Lu (hcp, P63/mmc, 2 atoms per cell) was studied experimentally, and its volume of the conventional unit cell equals 59.63 Å³.